Calculated properties

Crystal & Symmetry & Functional & Result \\
\hline
Cr1 O8 Pa2 Sr1 & Cmmm & DFT-HSE06 & calculated band gap Eg 2.3 eV \\
Ti5RhPt4 & P4/mmm & DFT-r2SCAN & density of electronic states at εF 0.67 per eV per atom \\
Bi2 Co1 Fe1 O6(01-12) & R3 & DFT-r2SCAN & surface energy 0.8 J m-2 \\
KEuZnS3 & Cmcm & r²SCAN+rVV10 & net spin moment 1.0 μB per atom \\